First-principles data

Q: What does r2SCAN+rVV10 give for β-zirconium nitride bromide?
A: The mean Zr on-site force constant is 302 N/m, the mean N on-site force constant is 253 N/m and the mean Br on-site force constant is 83 N/m.